{"formula": "MnIn4 intermetallic", "sg": "Im-3m", "xc": "r2SCAN meta-GGA", "energy above hull (E_hull) [meV/atom]": 0.0, "cohesive energy (E_coh) [eV atom⁻¹]": 2.61, "DOS at EF [per eV per atom]": 0.38, "bare linear specific-heat coefficient γb [mJ/(mol K²)]": 4.50, "calculated density [g/cm3]": 7.05}
{"formula": "TiPd2Zn intermetallic", "sg": "I4/mmm", "xc": "r2SCAN meta-GGA", "energy above hull (E_hull) [meV/atom]": 0.0, "cohesive energy (E_coh) [eV atom⁻¹]": 4.22, "DOS at EF [per eV per atom]": 0.32, "bare linear specific-heat coefficient γb [mJ/(mol K²)]": 3.00, "calculated density [g/cm3]": 9.32}